We ran DFT-r2SCAN on Th1 Tl1 (space group #225) and found that its volume of the unit cell is 265.4 Å³ and its number of formula units Z is 4.
We ran DFT-r2SCAN on ScBe (space group Cmcm) and found that its volume of the unit cell is 133.7 Å³, its number of atoms in the cell is 8 and its volume per atom is 16.71 Å³.
When MgB2S4 (space group Imma) is calculated with DFT-r2SCAN, the volume of the unit cell is 518.0 Å³ and the number of formula units Z is 4.
When Al2 Co1 Cu1 (space group #123) is calculated with DFT-PBE, the volume of the unit cell is 50.20 Å³ and the number of formula units Z is 1.
We ran r²SCAN+rVV10 on C10H12F6FeN4O6S2 (space group #2) and found that its volume of the unit cell (Z = 1) is 461.2 Å³.
When tantalum(III) nitride (space group #194) is calculated with MACE-MPA-0 (machine-learned potential), the volume of the unit cell (4 atoms) is 43.43 Å³ and the volume per atom is 10.86 Å³.
When Fe1 Ni3 (space group #59) is calculated with DFT-PBEsol, the volume of the unit cell (8 atoms) is 84.54 Å³.
We ran DFT-PBEsol on Ir5 Pd1 (space group #164) and found that its volume of the unit cell (6 atoms) is 84.80 Å³.
We ran DFT-r2SCAN on Ge1 Mo6 Sn1 (space group #200) and found that its volume of the unit cell (8 atoms) is 126.8 Å³.
We ran DFT-r2SCAN on Ge1 Si1 (space group #24) and found that its volume of the unit cell is 341.5 Å³ and its number of formula units Z is 8.
When Al4 In2 N3 Sb3 (space group #156) is calculated with DFT-PBEsol, the volume of the unit cell (12 atoms) is 223.3 Å³.
When Rh2 Ta1 (space group #12) is calculated with DFT-HSE06, the volume of the unit cell (Z = 2) is 90.30 Å³.
When As1 I1 Se1 (space group #12) is calculated with DFT-r2SCAN, the volume of the unit cell (12 atoms) is 371.9 Å³.
When Au6 Mn1 Zn1 (space group #12) is calculated with DFT-r2SCAN, the volume of the unit cell is 269.1 Å³ and the number of formula units Z is 2.
We ran DFT-PBEsol on Cu1 Hf1 Sn1 (space group #187) and found that its volume of the unit cell (6 atoms) is 108.1 Å³ and its volume per atom is 18.01 Å³.
When Cr1 In1 O4 (space group #65) is calculated with r²SCAN+U, the volume of the unit cell is 132.7 Å³ and the number of atoms in the cell is 12.